Calculated properties

With r²SCAN, we obtain for BaMgP2O7 (P2_1/c) (at 300 K) a κL ∥ a (within one 100 nm grain) of 1.2 W/m·K and a κL along b in a single 100 nm grain of 1.5 W/m·K.
Calculations on Ag2PdPt3S8 (P2/m) (at 300 K) with r²SCAN yield a κL ∥ a (within one 100 nm grain) of 2.3 W/m·K, a κL along b in a single 100 nm grain of 2.9 W/m·K and a phonon thermal conductivity in the c direction inside one 100 nm grain of 2.6 W/m·K.
Calculations on MgFe2PdO6 (R3) (at 600 K) with r²SCAN+U yield a κL ∥ a (within one 100 nm grain) of 4.2 W/m·K, a κL along b in a single 100 nm grain of 4.2 W/m·K and a phonon thermal conductivity in the c direction inside one 100 nm grain of 4.8 W/m·K.
Calculations on perovskite Mn2CrSbO6 (at 300 K) with r²SCAN+U yield a κL ∥ a (within one 100 nm grain) of 3.1 W/m·K, a κL along b in a single 100 nm grain of 3.0 W/m·K and a phonon thermal conductivity in the c direction inside one 100 nm grain of 3.0 W/m·K.
With r²SCAN, we obtain for CuTiO3 (P-1) (at 300 K) a κL ∥ a (within one 100 nm grain) of 6.4 W/m·K, a κL along b in a single 100 nm grain of 6.4 W/m·K and a phonon thermal conductivity in the c direction inside one 100 nm grain of 6.6 W/m·K.
With r²SCAN+rVV10, we obtain for MnInAlTe4 (I-4) (at 300 K) a κL ∥ a (within one 100 nm grain) of 1.7 W/m·K, a κL along b in a single 100 nm grain of 1.7 W/m·K and a phonon thermal conductivity in the c direction inside one 100 nm grain of 2.4 W/m·K.
With r²SCAN, we obtain for KLi6TaO6 (R-3m) (at 300 K) a κL ∥ a (within one 100 nm grain) of 5.2 W/m·K, a κL along b in a single 100 nm grain of 5.2 W/m·K and a phonon thermal conductivity in the c direction inside one 100 nm grain of 6.0 W/m·K.
With r²SCAN, we obtain for AlB12C2 (Cm) (at 600 K) a κL ∥ a (within one 100 nm grain) of 9.7 W/m·K, a κL along b in a single 100 nm grain of 11 W/m·K and a phonon thermal conductivity in the c direction inside one 100 nm grain of 9.5 W/m·K.
With r²SCAN, we obtain for KNaSi2O5 (P2_1/c) (at 600 K) a κL ∥ a (within one 100 nm grain) of 2.2 W/m·K, a κL along b in a single 100 nm grain of 1.0 W/m·K and a phonon thermal conductivity in the c direction inside one 100 nm grain of 0.93 W/m·K.
With r²SCAN+rVV10, we obtain for ThCl4 (I41/a) (at 300 K) a κL ∥ a (within one 100 nm grain) of 0.98 W/m·K, a κL along b in a single 100 nm grain of 0.98 W/m·K and a phonon thermal conductivity in the c direction inside one 100 nm grain of 1.9 W/m·K.
With r²SCAN+U, we obtain for U2(C2O4)F6·2H2O (C2/c) (at 300 K) a κL ∥ a (within one 100 nm grain) of 1.7 W/m·K and a phonon thermal conductivity in the c direction inside one 100 nm grain of 2.2 W/m·K.
Calculations on Sr6GaN5 (P63/mcm) (at 600 K) with r²SCAN yield a κL ∥ a (within one 100 nm grain) of 1.5 W/m·K, a κL along b in a single 100 nm grain of 1.5 W/m·K and a phonon thermal conductivity in the c direction inside one 100 nm grain of 1.7 W/m·K.
With r²SCAN+U, we obtain for ZnCoO3 (C2/c) (at 300 K) a κL ∥ a (within one 100 nm grain) of 3.4 W/m·K, a κL along b in a single 100 nm grain of 5.5 W/m·K and a phonon thermal conductivity in the c direction inside one 100 nm grain of 7.2 W/m·K.
Calculations on monoclinic LaPO4 (at 600 K) with r²SCAN yield a κL ∥ a (within one 100 nm grain) of 2.1 W/m·K, a κL along b in a single 100 nm grain of 1.6 W/m·K and a phonon thermal conductivity in the c direction inside one 100 nm grain of 1.9 W/m·K.
With r²SCAN, we obtain for NaNiIO6 (P312) (at 300 K) a κL ∥ a (within one 100 nm grain) of 12 W/m·K, a κL along b in a single 100 nm grain of 12 W/m·K and a phonon thermal conductivity in the c direction inside one 100 nm grain of 1.2 W/m·K.
With r²SCAN+rVV10, we obtain for Rb2Ba6Sb5HO (I4/mcm) (at 300 K) a κL ∥ a (within one 100 nm grain) of 0.82 W/m·K, a κL along b in a single 100 nm grain of 0.82 W/m·K and a phonon thermal conductivity in the c direction inside one 100 nm grain of 0.53 W/m·K.
With r²SCAN+U, we obtain for Rb4Fe2O5 (C2/c) (at 300 K) a κL ∥ a (within one 100 nm grain) of 0.83 W/m·K, a κL along b in a single 100 nm grain of 0.66 W/m·K and a phonon thermal conductivity in the c direction inside one 100 nm grain of 0.92 W/m·K.
With r²SCAN, we obtain for CuZnW2O8 (P1) (at 600 K) a κL ∥ a (within one 100 nm grain) of 1.9 W/m·K, a κL along b in a single 100 nm grain of 2.8 W/m·K and a phonon thermal conductivity in the c direction inside one 100 nm grain of 1.5 W/m·K.
With r²SCAN, we obtain for Ba3Te2O9 (R-3c) (at 300 K) a κL ∥ a (within one 100 nm grain) of 0.82 W/m·K, a κL along b in a single 100 nm grain of 0.82 W/m·K and a phonon thermal conductivity in the c direction inside one 100 nm grain of 1.3 W/m·K.
With r²SCAN, we obtain for CaPdPt2O6 (Cmmm) (at 600 K) a κL ∥ a (within one 100 nm grain) of 9.9 W/m·K, a κL along b in a single 100 nm grain of 7.5 W/m·K and a phonon thermal conductivity in the c direction inside one 100 nm grain of 16 W/m·K.
Calculations on MgCrSe2 (P4/mmm) (at 300 K) with r²SCAN (remark: metallic, and in good metals electrons carry most of the heat; the lattice part leaves out scattering by electrons, so may be too high) yield a κL ∥ a (within one 100 nm grain) of 4.9 W/m·K, a κL along b in a single 100 nm grain of 4.9 W/m·K and a phonon thermal conductivity in the c direction inside one 100 nm grain of 3.9 W/m·K.
With r²SCAN, we obtain for BaNd2O4 (Pnma) (at 300 K) a κL ∥ a (within one 100 nm grain) of 1.7 W/m·K, a κL along b in a single 100 nm grain of 3.7 W/m·K and a phonon thermal conductivity in the c direction inside one 100 nm grain of 1.5 W/m·K.
With r²SCAN+rVV10, we obtain for Ba2CuO2Br (R-3m) (at 300 K) a κL ∥ a (within one 100 nm grain) of 3.7 W/m·K, a κL along b in a single 100 nm grain of 3.7 W/m·K and a phonon thermal conductivity in the c direction inside one 100 nm grain of 2.9 W/m·K.
With r²SCAN+rVV10, we obtain for BaCuS3 (P2_1) (at 300 K) (remark: metallic, and in good metals electrons carry most of the heat; the lattice part leaves out scattering by electrons, so may be too high) a κL ∥ a (within one 100 nm grain) of 1.5 W/m·K, a κL along b in a single 100 nm grain of 1.3 W/m·K and a phonon thermal conductivity in the c direction inside one 100 nm grain of 0.97 W/m·K.